Q: What does r2SCAN+rVV10 give for Cs2KPuI6 (space group Fm-3m)?
A: The energy above hull is 51 meV/atom, the cohesive energy is 3.10 eV/atom and the density is 4.30 g/cm³.